HgGeS (P3m1) was studied in r2SCAN + spin-orbit coupling (remark: The undoped crystal's own electrons and holes change the coefficient by 10 μV/K or more up to 10¹⁸ per cm³ at 600 K and up to 10¹⁹ at 900 K, and the second set's often at heavier doping and lower temperature too. Those values hang on the gap, and on giving electrons and holes the same relaxation time. r2SCAN usually makes a gap too narrow. HSE06 gives these bands a gap of 0.94 eV), where its thermopower of the undoped material at 600 K assuming DOS-proportional scattering equals -574 uV/K and its thermopower of the undoped material at 900 K assuming DOS-proportional scattering equals -395 uV/K.

Free carriers (electrons) in indium molybdenum oxide In6MoO12 (R-3) was studied in HSE06 + spin-orbit coupling, where its largest ratio of power factor to scattering time at 300 K equals 11 ×10¹⁰ W/(m K² s), its largest ratio of power factor to scattering time at 600 K equals 12 ×10¹⁰ W/(m K² s) and its largest ratio of power factor to scattering time at 900 K equals 12 ×10¹⁰ W/(m K² s).

Sb2Te3 (C2/m) was studied in r2SCAN's bands fitted to HSE06's (with spin-orbit coupling), where its HSE06+SOC band gap of the bands used equals 0.41 eV.

Within BEEF-vdW, the Nb-Ta-Mo compound NbTa5Mo6 (Immm) (under 9 GPa pressure) is found to have a DOS within ~0.4 eV of E_F of 0.702 states/eV per atom.

the Ba-Mg-Cu-Ga compound BaMgCuGa (R3m) was studied in r2SCAN meta-GGA, where its atomic volume equals 27 Å³ per atom.

Within DFT (PBEsol), the Co-Li compound CoLi7 (I4/mmm) is found to have a lowest zone-center optical phonon frequency (negative if imaginary) of 134.6 1/cm.

Within r2SCAN+rVV10, the interchange of one S atom and one Se atom in ordered Sb2Se2.25S0.75 (P-1) (charge: 0) is found to have an antisite pair formation energy (nearby sites) of -0.04 eV.

Within r2SCAN meta-GGA, ordered W0.5Mo0.5Cr (P4/mmm) (remark: metallic, and in good metals electrons carry most of the heat) is found to have a bulk-to-shear modulus ratio of 1.98, a v_l of 6.13 km s⁻¹, a speed of sound (transverse waves) of 3.36 km s⁻¹, a Debye sound velocity v_D of 3.75 km s⁻¹, a Debye temp. of 467 K and a glass limit of κ_lat of 1.3 W/(m·K).

rutile TiO2 (P42/mnm) was studied in revPBE+D3, where its formation energy per atom equals -2.9 eV/atom. In experiments on it, the formation enthalpy is -219 kcal/mol (rutile, 298 K).

K2CeP2O8 (P21/c) was studied in r2SCAN meta-GGA, where its valence-band separation E_v1 − E_v2 equals 0.00 eV.

Within r2SCAN meta-GGA, the (110) surface of Ba-Ag-Au compound Ba3Ag4Au4 (Immm) (remark: on (110), next to Au and Ba) is found to have a dissociative adsorption barrier of gas-phase H2 (r2SCAN) of 0.586 eV, a r2SCAN E_act for H2_ads dissociation of 0.66 eV, a r2SCAN transition-state energy for H2 dissociation of 0.59 eV and a r²SCAN co-adsorption energy of adjacent H2 fragments of 0.07 eV.

Within r2SCAN meta-GGA, a (10-11)-oriented Cu3Ge2Sb surface (P63/mmc) is found to have a surface formation energy of 0.6 J/m².

Bi3TeS2 (P-3m1) was studied in r2SCAN+rVV10, where its PDOS(E_F) of bismuth 6s orbitals per eV per atom of Bi equals 0.002, its PDOS(E_F) of bismuth 6p orbitals per eV per atom of Bi equals 0.062, its PDOS(E_F) of tellurium 5s orbitals per eV per atom of Te equals 0.002, its PDOS(E_F) of tellurium 5p orbitals per eV per atom of Te equals 0.024 and its PDOS(E_F) of sulfur 3p orbitals per eV per atom of S equals 0.004.

Ti3V2B6 (Cmmm) was studied in r2SCAN meta-GGA, where its CIELAB lightness L* equals 76, its a* (CIELAB colour) equals 0.00, its b* equals -1 and its C* (CIELAB color) equals 1.

Within r2SCAN+rVV10, ScSnO2 (R-3m) is found to have a calculated band gap of 0.0 eV.

Within r2SCAN meta-GGA, the Ag-Zr-Sn compound Ag2ZrSn (P4/mmm) is found to have a mean imaginary dielectric constant ε₂ due to interband transitions at wavelengths of 800 to 2500 nm of 23.

Within HISS, Na (Im-3m) (-0.75% (111) biaxial strain) is found to have a DOS within ~0.2 eV of E_F of 0.413 states/eV per atom and a mean carrier speed at the Fermi energy of 12.05 10⁵ m/s.

the calcium rhodium tin germanide CaRh3SnGe (P-6m2) was studied in r2SCAN meta-GGA, where its density of states at the Fermi energy including spin-orbit interaction equals 0.40 per eV per atom.

SrCrSi4O10 (P4/ncc) was studied in r2SCAN+U, where its electron DOS mass m_de equals 0.66 m0, its N_c at 300 K equals 1.3e+19 cm⁻³, its energy distance to the next-lowest conduction band with the same spin orientation equals 0.34 eV, its m_h* (DOS) equals 37 m0, its effective valence band density of states (300 K) equals 5.6e+21 cm⁻³ and its spacing between the uppermost valence band and the next one of like spin equals 0.00 eV.

antimonene on GaSe was studied in r2SCAN+rVV10, where its binding energy per unit area equals 11.1 meV/Å^2, its interlayer separation equals 3.74 angstrom and its dipole-induced potential step at the interface equals 0.0535 eV.

Within optB86b-vdW, the palladium telluride Pd7Te (Fm-3m) is found to have a DOS within ~0.4 eV of E_F of 1.261 states/eV per atom.

the Co-Ni-Pt compound CoNi14Pt (Amm2) was studied in r2SCAN meta-GGA, where its saturation magnetization equals 0.83 T and its DOS spin polarization at E_F equals -75 %.

Li8Sb2S (Immm) was studied in r2SCAN meta-GGA, where its ⟨V_Bader⟩(Li) equals 4.0 Å^3, its ⟨V_Bader⟩(Sb) equals 59.9 Å^3 and its ⟨V_Bader⟩(S) equals 43.1 Å^3.

The (10-10) surface of yttrium manganese gallium sulfide Y3MnGaS7 (P63) (top layer a half-occupied layer of Mn, then S, from the bulk band edges) was studied in r2SCAN meta-GGA, where its surface ionization potential equals 5.0 eV.

Within r2SCAN meta-GGA, the Pt-Zr-Al compound Pt2ZrAl (P63/mmc) is found to have a PDOS(E_F) of zirconium 4d orbitals per eV per atom of Zr of 0.86, a PDOS(E_F) of platinum 5d orbitals per eV per atom of Pt of 0.19 and a PDOS(E_F) of aluminum 3p orbitals per eV per atom of Al of 0.67.

Within r2SCAN and r2SCAN+rVV10, GaAgTeS (Cc) is found to have a maximum Pockels coefficient r_max of 7.32 pm/V, a maximum electro-optic figure of merit n³r of 175 pm/V and a maximum n³r/ε with ε along the applied field of 15.7 pm/V.

the Zr-Cu-In compound ZrCu2In (Pmmm) was studied in DFT (PBEsol), where its lowest zone-center optical phonon frequency (negative if imaginary) equals 103.7 1/cm.

Within HSE06 hybrid DFT, N_S in strontium gallium aluminum sulfide SrGaAlS4 (P4/nbm) is found to have a trap level E_t − E_v (0/−) of 1.42 eV and a trap depth E_c − E_t (0/−) of 2.33 eV.

Within r2SCAN+rVV10, SiO2-Al2O3 glass (molar ratio 75.8:24.2) (remark: a learned potential made the glass; this method failed its lab check; its conductivities tend to be low) is found to have a k_AF (T = 100 K) of 0.435 W/(m·K), a k_AF (T = 150 K) of 0.618 W/(m·K), a k_AF (T = 200 K) of 0.750 W/(m·K), a k_AF (T = 250 K) of 0.846 W/(m·K), a k_AF (T = 400 K) of 1.02 W/(m·K) and a k_AF (T = 500 K) of 1.08 W/(m·K).

Within r2SCAN+rVV10, the ruthenium aluminum antimonide Ru3AlSb4 (Pm) is found to have a D_calc of 8.73 g/cm³, a ΔE vs. competing phases of 99 meV atom⁻¹, a cohesive energy of 4.67 eV/atom and a total DOS at the Fermi energy of 0.28 per eV per atom.

LaPdTl (P-62m) was studied in r2SCAN meta-GGA, where its density of states at the Fermi energy including spin-orbit interaction equals 0.68 per eV per atom.

Within r2SCAN+rVV10 with HSE06 band edges, ceria(110) [Fm-3m] on lanthanum aluminate (110) [Pm-3m] is found to have a valence band offset ΔE_v (positive if lower in LaAlO3) of -0.436 eV and a conduction band offset ΔE_c (positive if lower in LaAlO3) of -1.83 eV.